DFT results

1. tetragonal Bi2OS2(001) with a cubic ScAl3(100) overlayer: r2SCAN+rVV10 (remark: this method failed a lab check: work of separation) work of separation (WoS) 1.40 J/m2
2. tetragonal RhFeLaGe2 [I-4m2]: DFT (r2SCAN) magnetic moment per atom 0.0 μ_B/atom
3. K2PbPuS4 [P2/m]: r2SCAN+rVV10 shifted to the HSE06 gap long-wavelength limit of the optical refractive index n∞ 2.51, clamped-ion dielectric permittivity ε(∞) 6.29, refractive index at a wavelength of 589 nm 2.49, static electronic birefringence 0.398, Δn at 589 nm 0.395, direct absorption onset at α = 1 μm⁻¹ 1.37 eV
4. rhombohedral Cr3Mn2LiO8 [R3m]: r2SCAN+U number of electrons in occupied 3d states per Mn atom 5.0, normalized first moment of the occupied Mn 3d projected density of states about the VBM -3.49 eV, number of electrons in occupied 3d states per Cr atom 4.1, normalized first moment of the occupied Cr 3d projected density of states about the VBM -2.28 eV, number of electrons in occupied 2p states per O atom 5.0, normalized first moment of the occupied O 2p projected density of states about the VBM -3.84 eV